First-principles data

With EAM (force field), we obtain for rhombohedral Fe3Co2Al3 (R3m, rhombohedral) a bulk modulus of 133 GPa. Calculations on trigonal Cr2Au2C (P-3m1, trigonal) with r²SCAN yield a bulk modulus of 143 GPa. Calculations on Ba8Ga2Ge (C2/m) with r²SCAN yield a bulk modulus of 14 GPa. With r²SCAN, we obtain for tetragonal Ca5Ge2Si (I4/mcm, tetragonal) a bulk modulus of 42 GPa. Calculations on orthorhombic Na4AgF5 (Immm, orthorhombic) with r²SCAN yield a bulk modulus of 57 GPa. With r²SCAN, we obtain for YSc2Se4 (P2/m) a bulk modulus of 63 GPa. Calculations on hexagonal Ti5Si3N (P63/mcm, hexagonal) with r²SCAN yield a bulk modulus of 172 GPa. Calculations on tetragonal GaB2N2P (I-4m2, tetragonal) with SevenNet-0 (machine-learned potential) (remark: doubtful: it relaxed to a cell whose proportions differ from the given one's by over 8%) yield a bulk modulus of 166 GPa.